At the SevenNet-0 (machine-learned potential) level, CuAgAl2Te4 (space group P1) shows a volume of the unit cell (16 atoms) of 478.1 Å³ and a volume per atom of 29.88 Å³.

At the r²SCAN+U level, Co3(PO4)2·H2O (space group P21/c) shows a unit cell volume of 713.6 Å³ and a number of atoms in the cell of 64.

According to r2SCAN meta-GGA, Zr5Al3N (space group P6_3/mcm) has a unit-cell volume of 330.8 Å³ and a number of atoms in the cell of 18.

At the r²SCAN+D3(BJ) level, Sb2SO6 (space group C2/c) shows a cell volume (Z = 4) of 496.1 Å³.

According to rigid-ion Morse (force field), magnesium titanate (space group P-1) has a conventional cell volume of 144.4 Å³ and a number of atoms in the cell of 10.

At the optB86b-vdW level, LaAu2Ge2 (space group I4/mmm) shows a unit cell volume of 208.9 Å³, a number of atoms in the cell of 10 and a volume per atom of 20.89 Å³.

At the r²SCAN+U level, thallium pyrovanadate (space group P-3m1) shows a unit cell volume (Z = 1) of 237.6 Å³.

At the DFT (PBEsol) level, LaNiGe2 (space group Pnma) shows a unit-cell volume of 304.0 Å³, a number of formula units Z of 4 and a volume per atom of 19.00 Å³.

At the r2SCAN meta-GGA level, Sc4Pt3Zn (space group R-3m) shows a unit cell volume (hexagonal axes, 24 atoms) of 428.9 Å³.

According to DFT (PBEsol), Rb2ZnGeTe4 (space group I-42m) has a unit-cell volume (Z = 2) of 524.9 Å³ and a volume per atom of 32.81 Å³.

According to PET-MAD-S 1.6 (machine-learned potential), ScPb2TaO6 (space group P4/mmm) has a conventional cell volume (10 atoms) of 134.1 Å³.

At the r2SCAN meta-GGA level, Sc3Ir2Zn (space group P4/mmm) shows a volume of the conventional unit cell (6 atoms) of 103.1 Å³.

According to SevenNet-0 (machine-learned potential), TiPtS4 (space group I4_1md) has a unit cell volume of 452.9 Å³ and a number of atoms in the cell of 24.

According to r2SCAN meta-GGA, Cs2TlAsF6 (space group Fm-3m) has a volume of the conventional unit cell (40 atoms) of 834.0 Å³.

At the MACE-MPA-0 (machine-learned potential) level, TiVO4 (space group Pnc2) shows a unit cell volume (12 atoms) of 125.6 Å³.

According to r2SCAN meta-GGA, Co2IrPt (space group Cmcm) has a cell volume (16 atoms) of 208.8 Å³.